Q: What does r²SCAN+rVV10 give for Ra3ThSe7 (space group Imm2)?
A: The volume is 33.2 Å³/atom.

Task: estimate the r²SCAN+U+rVV10 result for TiVI6 (space group P-31m).
Answer: magnitude of the V quadrupole coupling constant 0.609 MHz, highest NQR transition frequency for V 0.131 MHz, electric field gradient Vzz at I -31.0 ×10²¹ V/m², quadrupole asymmetry parameter for iodine 0.67, magnitude of the I quadrupole coupling constant 515 MHz and highest NQR transition frequency for I 144 MHz